At the r²SCAN level, Ag$_{2}$S$_{3}$Si (space group No. 14) (+3% uniaxial strain along [010]) shows an effective mass of electrons of 0.26 m₀.